DFT results

Calculations on CuAl2PN4 [#31] with HSE06 yield a computed E_gap of 3.90 eV. With HSE06, we obtain for ZnGaAlS4 [I-4] a computed E_gap of 4.08 eV. Calculations on Tl2CrNpO8 [#65] with HSE06 yield a computed E_gap of 2.20 eV. Calculations on Ti7Nb3 [C2/m] with HSE06 yield a computed E_gap of 0.00 eV. Experiment gives Ti7Nb3 (phase not stated) a band gap of 0 eV (a metal, no gap). With HSE06+D3(BJ), we obtain for UO2Br [Cmcm] (+2.4% uniaxial strain along [100]) a computed E_gap of 2.38 eV. Calculations on Fr2Se2O5 [Cm] with HSE06 yield a computed E_gap of 4.91 eV. Calculations on BaWS4 [#142] with an optimally tuned hybrid with spin-orbit coupling yield a computed E_gap of 3.45 eV. Calculations on SrRuTeO6 [#149] with HISS yield a computed E_gap of 3.01 eV. Calculations on Al3N2P [Cmc21] with HSE06 yield a computed E_gap of 3.46 eV. With r2SCAN+rVV10, we obtain for Al2SbAs [P-4m2] a computed E_gap of 1.03 eV. With HSE06, we obtain for La2(CN2)3 [#167] a computed E_gap of 4.95 eV. With BEEF-vdW, we obtain for ordered Hf0.8Zr0.2S1.6Te0.4 [#12] (remark: doubtful: the gap is so narrow that the bands may be crossed or inverted) a computed E_gap of 0.02 eV. Calculations on AgCrHfS4 [#10] with r2SCAN yield a computed E_gap of 1.17 eV. Calculations on LiNbO3-type ZnSnO3 [R3c] (+1.5% biaxial strain in the (11-20) plane, other dimensions held) with BEEF-vdW yield a computed E_gap of 0.91 eV. Experimentally, unstrained ZnSnO3 (R3c) has a band gap of 3.4 eV. With r2SCAN0, we obtain for Mn7SiO12 [I41/acd] a computed E_gap of 2.88 eV. With HSE06, we obtain for Ni3Pt [#59] a computed E_gap of 0.00 eV.